Computed values

According to r2SCAN, the (021) surface of EuPdIn2 [Cmcm] (ending in Eu over In) has a workfunction of 3.4 eV.
At the r2SCAN+rVV10 level, the (101) surface of In2TiO5 [Pnma] shows a surface semi-local DFT electron affinity (EA) of 4.32 eV and a surface ionization potential (semilocal DFT) of 7.07 eV.
At the HSE06 + SOC level, LaInOSe2 [P4/nmm] shows a thermopower S (undoped, T = 900 K) of -111 μV/K.
According to r2SCAN, the hafnium gallium carbide Hf3GaC2 [#194] has a square root of the per-axis mean-square displacement (MSD) of Hf at 298 K of 0.051 Å, a square root of the per-axis mean-square displacement (MSD) of Ga at 298 K of 0.108 Å and a square root of the per-axis mean-square displacement (MSD) of C at 298 K of 0.061 Å.
According to r2SCAN+rVV10, the niobium selenide NbSe2 [#187] has a magnetization of 0.14 T and a spin polarization at EF of -57 %.
According to r2SCAN, LaNiAuSn2 intermetallic [#129] has a principal component of the electric field gradient at the lanthanum site of 1.98 ×10²¹ V/m², a lanthanum electric field gradient (EFG) asymmetry parameter of 0.00, an abs(CQ) for La of 9.88 MHz, a highest NQR transition frequency for La of 2.12 MHz, a principal component of the electric field gradient at the nickel site of -1.30 ×10²¹ V/m² and a nickel electric field gradient (EFG) asymmetry parameter of 0.00.
At the r2SCAN level, AgSeO4 [#2] shows an E_form of -0.5 eV/atom.
According to r2SCAN, Sr2PdAl7 intermetallic [#115] (remark: metallic, and in good metals electrons carry most of the heat) has a B/G of 2.05, a longitudinal sound velocity of 5.39 km/s, a vt of 2.93 km/s, a mean acoustic wave velocity of 3.27 km/s, a Debye characteristic temperature of 350 K and a minimum phonon thermal conductivity of 0.81 W/(m K).
According to r2SCAN+U, the calcium chromium ruthenium oxide Ca2CrRuO6 [#14] has a 300 K effective density of valence-band states NV of 5e+20 per cm³, an energy separation to the next valence band of the same spin of 0.00 eV and a splitting between the highest spin-up and highest spin-down valence states of 0.10 eV.
At the r2SCAN+rVV10 level, Pm-3m TiIr3(110) on P-3m1 Ge2Sb2Te5(0001) (remark: this method failed a lab check: work of separation) shows an ideal work of separation of 2.05 J m-2.
At the r2SCAN+rVV10 level, C11H10N2O3 [#2] shows a N 2p electron count per atom (filled states) of 2.6 and a centroid of the occupied N 2p PDOS (E_VBM = 0) of -5.09 eV.
According to r2SCAN+U, the plutonium fluoride Pu3F8 [#221] has a shortest Pu–F bond length of 2.44 Å.